Simulation summary

GeIn3MgP5 (No. 20), bands: hse06, direction: fastest, kelvin: 300, field: 100, length: 50; ensemble Monte Carlo (on r2SCAN's valleys corrected by HSE06); peak electron drift velocity: 1.55 10⁷ cm/s; field strength at which the electron drift velocity rises to 90% of its maximum: 9.5 kV/cm; field E_peak of maximum electron drift velocity: 14 kV/cm; (v_peak − vd(2E_peak))/v_peak for electrons: 32 %; v_drift (electrons, F = 100 kV/cm): 0.75 10⁷ cm/s; mean electron energy ⟨E⟩ (F = 100 kV/cm): 0.356 eV